Computed values

formula & method & remark & result \\
\hline
tetragonal BaCu$_{2}$O$_{2}$ (101) covered by cubic TiN (100), lattice match 2 & r²SCAN+rVV10 & this method failed a lab check: work of separation & ideal work of separation (W$_{sep}$) 1.18 J/m2 \\
cubic CaO (100) covered by tetragonal Ba$_{2}$OTe (001) & r²SCAN+rVV10 & - & ideal work of separation (W$_{sep}$) 0.388 J/m2; minimum atom–atom distance between film and substrate 2.93 angstrom; interface dipole Δ 0.175 eV \\
orthorhombic Sb$_{2}$S$_{3}$ (100) covered by cubic FeSi (110) & r²SCAN+rVV10 & - & ideal work of separation (W$_{sep}$) 1.46 J/m2; minimum atom–atom distance between film and substrate 2.07 angstrom; interface dipole Δ 0.68 eV \\
trigonal MgO$_{2}$H$_{2}$ (0001) covered by hexagonal ZnO (10$\bar{1}$0) & r²SCAN+rVV10 & - & ideal work of separation (W$_{sep}$) 0.909 J/m2; minimum atom–atom distance between film and substrate 1.81 angstrom; interface dipole Δ 3.34 eV \\